{"compound": "InGaP (In fraction 0.5)–InAlP (In fraction 0.3125) heterointerface, (001) orientation, at the in-plane lattice constant of GaAs", "method": "HSE06 + spin-orbit coupling", "CBO (In₀.₃₁₂₅Al₀.₆₈₇₅P relative to In₀.₅Ga₀.₅P) [eV]": -0.165, "VBO (In₀.₅Ga₀.₅P relative to In₀.₃₁₂₅Al₀.₆₈₇₅P) [eV]": 0.312, "calculated band gap E_g of In₀.₅Ga₀.₅P [eV]": 1.94, "calculated band gap E_g of In₀.₃₁₂₅Al₀.₆₈₇₅P [eV]": 2.09}
{"compound": "ordered ZnSn₀.₅Si₀.₅N₂", "space_group": "I-4, tetragonal", "system": "600 K", "method": "r²SCAN", "phonon thermal conductivity [W m⁻¹ K⁻¹]": 18, "lattice thermal conductivity κ_pure of isotopically pure material [W m⁻¹ K⁻¹]": 19, "polycrystalline lattice thermal conductivity (100 nm grain size) [W m⁻¹ K⁻¹]": 8.2, "lattice thermal diffusivity [mm²/s]": 5.7, "C_V [MJ/(m³ K)]": 3.16, "heat-capacity-weighted relative anharmonic linewidth (% of phonon frequency)": 1.7}
{"compound": "LaMgCuP₂", "space_group": "P3m1, trigonal", "system": "mobile holes (h⁺)", "method": "r2SCAN + spin-orbit coupling", "remark": "The undoped crystal's own electrons and holes change the coefficient by 10 μV/K or more up to 10¹⁸ per cm³ at 600 K and up to 10¹⁹ at 900 K, and the second set's often at heavier doping and lower temperature too. Those values hang on the gap, and on giving electrons and holes the same relaxation time. r2SCAN usually makes a gap too narrow. HSE06 gives these bands a gap of 1.03 eV", "thermopower at room temperature for a doping level of 1e+18 cm⁻³ [uV/K]": 494, "thermopower at room temperature for a doping level of 1e+19 cm⁻³ [uV/K]": 299, "thermopower at room temperature for a doping level of 1e+20 cm⁻³ [uV/K]": 126, "thermopower at room temperature for a doping level of 1e+21 cm⁻³ [uV/K]": 45}
{"compound": "MgHg2Te3", "space_group": "Cc", "method": "r2SCAN+rVV10", "calculated bandgap [eV]": 0.7}
{"compound": "Ti3CTe", "space_group": "Cmcm", "method": "r²SCAN", "CIE 1976 lightness": 74, "color coordinate a*": 2, "colour coordinate b*": 4, "CIELAB chroma C*": 5}
{"compound": "InSnTe3", "space_group": "C2/m", "method": "r2SCAN+rVV10", "average QTAIM charge of In [e]": 0.83, "average QTAIM charge of Sn [e]": 0.77, "average QTAIM charge of Te [e]": -0.53}
{"compound": "ordered Mg₀.₅Hg₀.₅S₀.₂₅Se₀.₇₅", "space_group": "P3m1, trigonal", "system": "constrained to the Cd₂Hg₂SSe₃ lattice", "method": "MACE-MPA-0 (machine-learned potential)", "frequency of the lowest Γ-point optical mode (negative values denote imaginary frequencies) [cm⁻¹]": 25.51}
{"compound": "Ca₂MgPd₂", "space_group": "Immm, orthorhombic", "method": "r²SCAN", "net magnetic moment μ [μB/atom]": 0.0}
{"compound": "alpha-CrF₄", "space_group": "P4₂/mnm, tetragonal", "method": "r2SCAN+U+rVV10", "mean combined spin moment of each Cr atom and the polarization it induces [μ_B]": 2}
{"compound": "ordered Cs₀.₅Rb₀.₅BrF", "space_group": "I4mm, tetragonal", "method": "HSE06", "average electron effective mass [m₀]": 1.23}
{"compound": "Cd₂OS", "space_group": "P3m1, trigonal", "method": "r²SCAN", "CIE 1976 lightness": 48, "color coordinate a*": 0.00, "colour coordinate b*": 0.00, "CIELAB chroma C*": 0.00}
{"compound": "Rh₃Ga", "space_group": "Imm2, orthorhombic", "method": "r²SCAN", "density of states at the Fermi energy [per eV per atom]": 0.97}
{"compound": "ordered CuIn₀.₅Ga₀.₅S₂", "space_group": "I-42m, tetragonal", "method": "PBEsol", "frequency of the lowest Γ-point optical mode (negative values denote imaginary frequencies) [cm⁻¹]": 70.25, "directionally averaged lattice thermal conductivity κ_L at room temperature [W m⁻¹ K⁻¹]": 10.69, "κ_lat ⊥ c at room temperature [W m⁻¹ K⁻¹]": 11.28, "κ_L,c(300 K) [W m⁻¹ K⁻¹]": 9.521, "lattice thermal conductivity (κ_xx + κ_yy + κ_zz)/3 at room temperature with one isotope per element [W m⁻¹ K⁻¹]": 10.78}
{"compound": "CaAl", "space_group": "Cmcm, orthorhombic", "method": "r²SCAN", "magnitude of C_Q(Al) [MHz]": 9.27, "highest NQR transition frequency for Al [MHz]": 2.78}
{"compound": "AlSnSbO6", "space_group": "P-31c", "system": "Al on Sn's site", "method": "r2SCAN with HSE06 band edges", "remark": "further charges may be stable", "spectral width of the emission at room temperature (e⁻ capture, initial q = 0) [eV]": 0.71}
{"compound": "TaNi3", "space_group": "Fmmm", "method": "LDA (VWN)", "calculated bandgap [eV]": 0.0}
{"compound": "tetragonal Heusler FeRh₂Sn(100) surface", "system": "8.2-Å-thick slab", "method": "PBEsol", "remark": "doubtful", "spin polarization ratio near the Fermi energy [%]": -35.98}
{"compound": "GaN(000-1) covered by RhSb", "method": "r2SCAN with HSE06 band edges", "remark": "this method failed its lab check", "electron barrier height [eV]": 1.81, "hole barrier height [eV]": 1.34}
{"compound": "Nb₁₀CuAg", "space_group": "Cmmm, orthorhombic", "system": "(1+1) SL", "method": "PET-MAD-S 1.6 (machine-learned potential)", "B_0 [GPa]": 146}
{"compound": "ScNi₂IrB", "space_group": "P4/mmm, tetragonal", "method": "r²SCAN", "net magnetic moment μ [μB/atom]": 0.0}
{"compound": "P-43n Ag3PO4(100) on Ibam SiSe2(010)", "method": "r2SCAN+rVV10", "work of separation (WoS) [J/m2]": 0.540, "d_min (film–substrate) [Å]": 2.65, "interface dipole [eV]": 0.990}
{"compound": "C9H15NOS", "space_group": "P-1", "method": "r2SCAN+rVV10", "zz component of the O electric-field-gradient tensor in its principal axis system [×10²¹ V/m²]": 16.0, "O-site field-gradient asymmetry parameter": 0.94, "magnitude of C_Q(O) [MHz]": 9.90, "highest NQR transition frequency for O [MHz]": 2.65, "zz component of the N electric-field-gradient tensor in its principal axis system [×10²¹ V/m²]": -10.2, "N-site field-gradient asymmetry parameter": 0.02}
{"compound": "BaAuSi", "space_group": "P2₁3, cubic", "method": "r²SCAN", "ΔE_f [eV per atom]": -0.7}
{"compound": "hexagonal MoSe₂(0001) covered by orthorhombic Ca₃VN₃(010)", "method": "r2SCAN+rVV10", "work of separation (WoS) [J/m2]": 0.643, "d_min (film–substrate) [Å]": 3.11, "interface dipole [eV]": -2.04}